Simulation summary

CsTl4Bi2 (space group Pnnm, orthorhombic)
functional: r²SCAN+rVV10
cell volume (Z = 2): 500.5 Å³

MoCoIr2 (space group P4/mmm, tetragonal)
functional: DFT (r2SCAN)
volume of the unit cell (Z = 1): 53.92 Å³

TaSi4C5 (space group R3m)
functional: DFT (LDA)
volume of the conventional unit cell (hexagonal axes): 328.2 Å³
number of formula units Z: 3

GaSnSbO6 (space group P312, trigonal)
functional: DFT (r2SCAN)
cell volume V (Z = 1): 99.18 Å³
volume per atom: 11.02 Å³

Tl2PtI4 (space group P21/c, monoclinic)
functional: r²SCAN+rVV10
volume of the conventional unit cell (Z = 2): 496.7 Å³

TaPt3Ni (space group C2/c, monoclinic)
functional: r²SCAN+rVV10
cell volume (Z = 4): 291.4 Å³

TiFeCuAl (space group F-43m, cubic)
functional: EAM (force field)
cell volume V (Z = 4): 225.9 Å³

FrICl2 (space group R-3m, rhombohedral)
functional: r²SCAN+D4
volume of the unit cell (hexagonal axes, Z = 3): 438.8 Å³
volume per atom: 36.56 Å³

Sc2Rh4Zn2B (space group I4/mmm, tetragonal)
functional: DFT-PBEsol
volume of the unit cell (Z = 2): 250.5 Å³

TcO2 (space group P42/mnm, tetragonal)
functional: DFT-PBE
unit cell volume: 65.20 Å³
number of atoms in the cell: 6
volume per atom: 10.87 Å³

Sn5V6O24 (space group R3, rhombohedral)
functional: DFT (r2SCAN)
cell volume V (hexagonal axes, Z = 3): 1685 Å³

TiTa2C2 (space group Immm, orthorhombic)
functional: hybrid DFT (HSE06)
unit cell volume: 126.1 Å³
number of formula units Z: 2
volume per atom: 12.61 Å³

CdCu2O3 (space group Cmmm)
functional: DFT-PBEsol
unit cell volume (Z = 2): 137.9 Å³
volume per atom: 11.49 Å³

CrNbC (space group P2/m, monoclinic)
functional: PET-OMat-S (machine-learned potential)
unit cell volume: 72.27 Å³
number of formula units Z: 2
volume per atom: 12.04 Å³

YNi4Si (space group Cmmm)
functional: hybrid DFT (HSE06)
volume of the unit cell: 159.9 Å³
number of formula units Z: 2
volume per atom: 13.32 Å³

MgLa2TiO6 (space group P21/c)
functional: DFT (r2SCAN)
cell volume: 244.3 Å³
number of formula units Z: 2
volume per atom: 12.21 Å³

AgCNS (space group Cm, monoclinic)
functional: DFT (LDA)
cell volume: 165.4 Å³
number of atoms in the cell: 8
volume per atom: 20.68 Å³

Hf3C2N (space group P-3m1, trigonal)
functional: PET-OMat-S (machine-learned potential)
cell volume V: 73.61 Å³
number of atoms in the cell: 6

NiNbGe2 (space group P4/nmm)
functional: DFT (r2SCAN)
volume of the conventional unit cell (8 atoms): 118.6 Å³
volume per atom: 14.83 Å³

Cu6Pb (space group R-3m, rhombohedral)
functional: DFT-PBEsol
unit cell volume (hexagonal axes): 286.2 Å³
number of formula units Z: 3

La3ZnIn2 (space group P4/mmm, tetragonal)
functional: WC
unit cell volume (6 atoms): 169.5 Å³

TiCo6Ga5 (space group Cmmm, orthorhombic)
functional: DFT (r2SCAN)
unit cell volume: 285.1 Å³
number of formula units Z: 2

PtAu3 (space group P-6m2, hexagonal)
functional: optB88-vdW
conventional cell volume: 69.55 Å³
number of formula units Z: 1

PuS2 (space group P-3m1)
functional: r²SCAN+rVV10
unit-cell volume (Z = 1): 80.01 Å³